Within vdW-DF3-opt1, monoclinic dibismuth tetroxide (BiO2) [C2/c] is found to have a conventional cell volume (24 atoms) of 339.8 Å³ and a volume per atom of 14.16 Å³.
rhombohedral MgAgCl3 [R-3] was studied in PBEsol, where its conventional cell volume (hexagonal axes) equals 645.0 Å³ and its number of atoms in the cell equals 30.
Within PET-OMATPES (a learned potential that was trained on r2SCAN), at its own relaxed structure and not DFT's, pyrite-type manganese ditelluride [Pa-3] is found to have a conventional cell volume of 343.6 Å³ and a number of atoms in the cell of 12.
trigonal TlAu3S2 [P-3m1] was studied in HSE06, where its conventional cell volume equals 168.7 Å³ and its number of atoms in the cell equals 6.